DFT results

pyrochlore Ho₂Pt₂O₇, element: Ho | r2SCAN, harmonic | upper-to-lower edge frequency ratio of the lowest phonon band gap (r2SCAN, 1 if no gap) 1.03 | r2SCAN-calculated energy of zero-point motion 69.5 meV/atom | vibrational contribution to the entropy at 298 K using the r²SCAN functional 209 J/(mol K) | Ho phonon band center from r2SCAN 134 cm-1 | holmium mean force constant ⟨F⟩ calculated with r2SCAN 214 N/m | one-dimensional root-mean-square displacement of holmium at 0 K from r2SCAN 0.0301 Å